Simulation summary

1. Au1 Ca2 Cu1 N1 (P2_1/m): r2SCAN meta-GGA dip position in the reflection spectrum 640 nm, dip reflectance 34 %
2. Sc4Ag3Zn (P4/mmm): r2SCAN meta-GGA CIE L* 68, colour parameter a* 7, CIELAB yellow-blue coordinate b* -2, C* (CIELAB color) 8